Computed values

Compound & Symmetry & Functional & Unit cell volume [Å³] & Number of formula units Z \\
\hline
Y$_2$TiO$_5$ & C2/c & r2SCAN+rVV10 & 411.5 & 4 \\